First-principles data

crystal  space group  method  remark  result
Ga3AlNAs3  Pm  hybrid DFT (HSE06)  -  unit-cell volume 153.9 Å³; number of formula units Z 1
RbMnSb  P4/nmm  DFT (r2SCAN)  not the ground state  volume of the unit cell (6 atoms) 198.4 Å³
27R-SiC  -  PET-MAD-S 1.6 (machine-learned potential)  -  volume of the unit cell (hexagonal axes, Z = 27) 559.2 Å³
ZrF4  Fdd2  DFT (PBEsol)  -  unit cell volume 612.2 Å³; number of formula units Z 8
Hg2SO4  P2/c  MACE-MPA-0+D3(BJ) (machine-learned potential)  -  unit cell volume (14 atoms) 242.9 Å³
C15 NbCr2  -  optB86b-vdW  -  cell volume (24 atoms) 328.8 Å³; volume per atom 13.70 Å³
BaSrCaFeO5  Imm2  DFT (PBEsol)  -  unit cell volume 243.3 Å³; number of formula units Z 2
ZrNbN2  P3m1  WC  -  unit cell volume (Z = 1) 55.85 Å³
B1 PbSe  -  DFT (PBE)  -  unit cell volume 242.4 Å³; number of atoms in the cell 8
SbOCl2Br  C2/m  vdW-DF-C09  -  unit cell volume (20 atoms) 461.9 Å³
hexagonal MoP  -  DFT (PBE)  -  volume of the unit cell (Z = 1) 29.02 Å³
ZnPtF6  R-3  DFT (r2SCAN)  -  unit cell volume (hexagonal axes) 295.0 Å³; number of atoms in the cell 24
Li6MgGa2  R-3m  r2SCAN+rVV10  -  volume of the conventional unit cell (hexagonal axes, 27 atoms) 440.4 Å³; volume per atom 16.31 Å³
2H-AgGaO2  P6_3/mmc  r2SCAN+rVV10  -  unit-cell volume 94.72 Å³; number of formula units Z 2
Ag2ZnPbTe4  I-42m  PET-MAD-S 1.6 (machine-learned potential)  -  conventional cell volume (16 atoms) 529.6 Å³
GdZn15GaGe15As24P8  P1  DFT (r2SCAN)  -  cell volume 1412 Å³; number of atoms in the cell 64
BaPbZr2O6  Amm2  DFT (PBEsol)  -  volume of the unit cell 291.1 Å³; number of atoms in the cell 20
Sc3Sn  P63/mmc  DFT-LDA  -  unit cell volume 170.1 Å³; number of atoms in the cell 8; volume per atom 21.26 Å³
Ba2SrPbS4  P2/m  PET-MAD-S 1.6+D3(BJ) (machine-learned potential)  -  unit cell volume 236.3 Å³; number of atoms in the cell 8
Zn4SSe3  Amm2  DFT (r2SCAN)  -  cell volume V 351.0 Å³; number of formula units Z 2; volume per atom 21.94 Å³
GeCN2  P6_3/mmc  WC  -  cell volume (Z = 2) 107.5 Å³; volume per atom 13.44 Å³
coesite (SiO2)  -  r2SCAN+rVV10  -  volume of the conventional unit cell (Z = 16) 543.4 Å³
Na2FeIrO6  R-3  r2SCAN+U  -  cell volume (hexagonal axes) 328.2 Å³; number of atoms in the cell 30
Cu2Ga2STe3  C2  DFT (PBEsol)  -  volume of the unit cell 390.1 Å³; number of formula units Z 2
chalcopyrite CdSiAs2  I-42d  DFT (PBEsol)  -  unit-cell volume 380.2 Å³; number of formula units Z 4
Y2ScTe4  C2/m  DFT (r2SCAN)  -  unit cell volume (14 atoms) 451.4 Å³
KAg5Si3O9  P2_12_12_1  DFT (r2SCAN)  -  volume of the unit cell (Z = 4) 1039 Å³
Nb3Mo  Fm-3m  DFT (r2SCAN)  -  unit cell volume (Z = 4) 276.6 Å³; volume per atom 17.29 Å³
CaCoSi  P4/nmm  r2SCAN+rVV10  -  unit cell volume 108.1 Å³; number of atoms in the cell 6; volume per atom 18.01 Å³
AsP  P-3m1  r2SCAN+D3(BJ)  -  cell volume V 91.61 Å³; number of formula units Z 2; volume per atom 22.90 Å³
MoCrB2  I4_1md  DFT (r2SCAN)  -  conventional cell volume 150.6 Å³; number of formula units Z 4
In16Se7S16F  Pm  HSEsol  -  unit cell volume (80 atoms) 2390 Å³